[r2SCAN+rVV10] LiAl2O2N (space group Pmc21): net magnetic moment = 0.00 μB/formula unit
[r2SCAN meta-GGA] CaMoO3 (space group P-1): total magnetic moment per formula unit = 0.00 μB
[r2SCAN+U] MgMnF5 (space group P-1): magnetic moment = 0.00 μB per formula unit
[r2SCAN meta-GGA] NaCa2Ta2NbN6 (space group C2/m): magnetic moment per formula unit = 0.00 μB